Calculated properties

[r2SCAN+rVV10] Cl6LiRb2W (Fm-3m, no. 225): total spin moment per formula unit = 0.00 μB
[r2SCAN meta-GGA] H4LaY (I4_1/amd, no. 141): total spin moment per formula unit = 0.00 μB
[r2SCAN meta-GGA] C3Mn17Sc2 (P1, no. 1): total spin moment per formula unit = 3.06 μB
[vdW-DF-cx] FeIr3 (R-3m, no. 166) (remark: another spin order may be lower): total spin moment per formula unit = 3.06 μB